Calculated properties

V3NiAg2O8 (#166) was studied in PBE+U, where its cell volume V (hexagonal axes) equals 505.3 Å³ and its number of atoms in the cell equals 42.

Within GGA-PBEsol, NbKS3 (#221) is found to have a cell volume V of 111.5 Å³, a number of atoms in the cell of 5 and a volume per atom of 22.31 Å³.

Within GGA-PBEsol, LaAg2BiO2Se2 (P4mm) is found to have a cell volume V (8 atoms) of 150.8 Å³.

Within GFN1-xTB (tight binding), MoNbS4 (#38) (remark: doubtful: it relaxed to a cell whose proportions differ from the given one's by over 8%) is found to have a cell volume V (12 atoms) of 199.8 Å³.

Within PBE+D3(BJ), selenium monosulfide (#3) (remark: doubtful) is found to have a cell volume V of 144.8 Å³ and a number of formula units Z of 3.

ScIrPdIn (I-4m2) was studied in HSE, where its cell volume V equals 134.9 Å³ and its number of formula units Z equals 2.

Within HSE, Ru3V (#221) is found to have a cell volume V (4 atoms) of 52.75 Å³.

iridium triiodide (#148) was studied in rVV10, where its cell volume V (hexagonal axes) equals 798.6 Å³ and its number of formula units Z equals 6.

Within GGA-PBE, Ti2GaAl (Cmmm) is found to have a cell volume V of 127.7 Å³, a number of formula units Z of 2 and a volume per atom of 15.96 Å³.

Ag2Sr (#74) was studied in MACE-MPA-0 (machine-learned potential), where its cell volume V (Z = 4) equals 320.3 Å³.

Hf2TiKO6 (#225) was studied in GGA-PBE, where its cell volume V equals 555.0 Å³ and its number of atoms in the cell equals 40.

Within MACE-MPA-0 (machine-learned potential), Zr3O (#167) is found to have a cell volume V (hexagonal axes, Z = 6) of 444.2 Å³ and a volume per atom of 18.51 Å³.